Computed values

| formula | space group | method | remark | result |
|---|---|---|---|---|
| Ti3NbN4 | Pm-3m | vdW-DF-C09 | - | volume of the conventional unit cell (8 atoms) 77.86 Å³ |
| AlGa3PAsSb2 | Pm | DFT (r2SCAN) | - | cell volume 200.8 Å³; number of formula units Z 1 |
| SnGe3O8 | R-3 | hybrid DFT (HSE06) | - | volume of the conventional unit cell (hexagonal axes) 328.6 Å³; number of atoms in the cell 36; volume per atom 9.127 Å³ |
| CsCu2I3 | Cmcm | DFT (PBE) | - | volume of the conventional unit cell (Z = 4) 898.8 Å³ |
| YGaN2 | P3m1 | PET-OMAD-S (machine-learned potential) | - | volume of the conventional unit cell (Z = 3) 175.0 Å³ |
| MnCo8 | I4/mmm | MEAM (force field) | - | volume of the unit cell 199.9 Å³; number of atoms in the cell 18 |
| Na2NiMnF6 | P21/c | DFT (PBE) | - | conventional cell volume 249.2 Å³; number of formula units Z 2; volume per atom 12.46 Å³ |
| Ag2Te (silver telluride) | Cmcm | DFT (PBEsol) | - | cell volume V 299.7 Å³; number of formula units Z 4 |
| AgHgPS2O2 | C2 | LAK | doubtful: it relaxed to a cell whose proportions differ from the given one's by over 8% | unit cell volume (Z = 2) 283.9 Å³ |
| Na2Li2PbSb2 | R-3m | hybrid DFT (HSE06) | - | unit cell volume (hexagonal axes) 539.9 Å³; number of atoms in the cell 21; volume per atom 25.71 Å³ |
| KMo(BO3)2 | R-3 | r2SCAN+U | - | volume of the conventional unit cell (hexagonal axes) 372.3 Å³; number of atoms in the cell 30; volume per atom 12.41 Å³ |
| Al2SSeTe | Cm | SevenNet-l3i5 (machine-learned potential) | - | unit cell volume (10 atoms) 274.0 Å³; volume per atom 27.40 Å³ |
| AuInSe2 | P3m1 | DFT (PBE) | - | volume of the conventional unit cell 118.1 Å³; number of atoms in the cell 4 |
| PdCo3GeSi3 | Pm | DFT (PBEsol) | - | unit cell volume (Z = 1) 99.77 Å³ |
| RbVN2 | Cmce | r2SCAN+rVV10 | - | cell volume V 577.9 Å³; number of formula units Z 8 |
| NbReS2Se2 | P-6m2 | rev-vdW-DF2 | - | unit cell volume 118.9 Å³; number of atoms in the cell 6 |
| FePdCu2 | P4mm | DFT (r2SCAN) | - | cell volume V (4 atoms) 50.46 Å³ |
| CoMnS2 | R3m | DFT (r2SCAN) | - | volume of the conventional unit cell (hexagonal axes) 233.8 Å³; number of atoms in the cell 12; volume per atom 19.48 Å³ |
| CaIn2 | Fd-3m | PET-OMat-S (machine-learned potential) | - | cell volume V (24 atoms) 674.0 Å³ |
| FeCo2Ni | Cmme | DFT (r2SCAN) | - | conventional cell volume 175.8 Å³; number of atoms in the cell 16; volume per atom 10.99 Å³ |
| CdInO(BO3) | Pnma | DFT (r2SCAN) | - | volume of the conventional unit cell (Z = 4) 332.4 Å³ |
| In19As14Te7 | P31m | r2SCAN+rVV10 | - | conventional cell volume (Z = 1) 1216 Å³ |
| B2 ErAu | - | optB88-vdW | - | cell volume V (2 atoms) 44.80 Å³ |
| Li2HfN2 | P-3m1 | DFT (r2SCAN) | - | volume of the unit cell 49.14 Å³; number of atoms in the cell 5 |